formula & symmetry & case & method & result \\
\hline
NaAcOSe & P4/nmm & - & DFT (r2SCAN) & principal component of the electric field gradient at the sodium site -0.85 ×10²¹ V/m²; Na quadrupolar asymmetry parameter η$_Q$ 0.00; Na quadrupolar coupling magnitude 2.14 MHz; position of the highest-frequency peak in the sodium NQR spectrum 1.07 MHz; principal component of the electric field gradient at the actinium site 27.7 ×10²¹ V/m²; Ac quadrupolar asymmetry parameter η$_Q$ 0.00 \\
MnIr$_2$ & Cm & - & DFT (r2SCAN) & 3d-projected local density of states at the Fermi level per eV per manganese atom 0.35; 5d-projected local density of states at the Fermi level per eV per iridium atom 0.69 \\
post-perovskite MgGeO3 & Cmcm & +2% biaxial strain in the (100) plane & DFT (r2SCAN) & d$_{max}$ from Ge to its first coordination shell 1.940 Å; perpendicular strain ε$_⊥$ along the (100) normal -0.386 % \\
lanthanum yttrium oxide (LaYO$_3$) & P3m1 & - & DFT (PBEsol) & lowest optical-branch frequency at the BZ center (negative for an imaginary mode) 119.6 cm-1; direction-averaged lattice contribution to the thermal conductivity at 300 K 4.646 W m⁻¹ K⁻¹; lattice contribution to the thermal conductivity normal to the c axis at 300 K 4.560 W m⁻¹ K⁻¹; c-axis lattice thermal conductivity at 300 K 4.816 W m⁻¹ K⁻¹; isotopically pure lattice thermal conductivity κ$_{pure}$ at 300 K, averaged over x, y and z 4.646 W m⁻¹ K⁻¹ \\
CuAu-ordered copper aluminum diselenide & - & electrons in the conduction band & r²SCAN with spin–orbit coupling & S (900 K, doping 1e+18 cm⁻³) -462 uV/K; S (900 K, doping 1e+19 cm⁻³) -270 uV/K; S (900 K, doping 1e+20 cm⁻³) -127 uV/K \\
Fr$_2$NaPmCl$_6$ & Fm$\bar{3}$m & - & r²SCAN+rVV10 shifted to the HSE06 gap & direct absorption onset at α = 10 μm⁻¹ 6.63 eV; direct absorption coefficient at 589 nm 0.00 per μm; ideal solar cell efficiency η (thickness L = 0.5 μm, direct absorption) 0.0 % \\
C12H8Cl2N4Ni & P21/c & (001) surface, ending in N over C & r²SCAN+rVV10 & perpendicular relaxation of the outermost nitrogen atoms away from the slab's central plane -0.23 Å \\
CaAu$_4$Ga$_2$Al & R$\bar{3}$m & - & DFT (r2SCAN) & DOS at the Fermi level (SOC included) 0.30 per eV per atom \\
Ta3RhBe8 & P3m1 & - & DFT (r2SCAN) & 400–700 nm absorption cross section per volume of a sphere in water in the small-particle limit 13 μm²/μm³; 700–1350 nm absorption cross section per volume of a sphere in water in the small-particle limit 3.5 μm²/μm³ \\
Sb2Se3 & C2/m & - & r²SCAN+rVV10 and r²SCAN & frequency of the strongest IR mode 86 cm-1; intensity of the strongest IR band 1340 km/mol; combined IR intensity of all vibrational modes 2864 km/mol; maximum polar LO phonon wavenumber 211 cm-1 \\
In2TeO6 & P42/mnm & - & DFT (r2SCAN) & In 5s electron count per atom (filled states) 0.5; occupied In 5s band centre relative to the VBM -5.28 eV; In 5p electron count per atom (filled states) 0.7; occupied In 5p band centre relative to the VBM -3.59 eV; Te 5s electron count per atom (filled states) 0.7; occupied Te 5s band centre relative to the VBM -9.57 eV \\
LiC$_2$O$_2$ & C2/m & - & DFT (PBEsol) & lowest optical-branch frequency at the BZ center (negative for an imaginary mode) 86.49 cm-1 \\